DFT results

1. Ba2FeWO6 (Fm-3m): r2SCAN+U unit cell volume (40 atoms) 544.0 Å³